We ran MACE-MPA-0 (machine-learned potential) on Cs2CdS2 (space group Ibam) and found that its unit cell volume (Z = 4) is 721.6 Å³ and its volume per atom is 36.08 Å³.

When InGaSe2 (space group P4/mmm) is calculated with PET-MAD-S 1.6 (machine-learned potential), the unit cell volume is 92.17 Å³ and the number of formula units Z is 1.

We ran r²SCAN on Au2NV (space group P3m1, #156) and found that its unit cell volume (Z = 5) is 263.8 Å³ and its volume per atom is 13.19 Å³.

When Mo3ReSi8 (space group P4/mmm) is calculated with r²SCAN, the unit cell volume (Z = 1) is 159.0 Å³.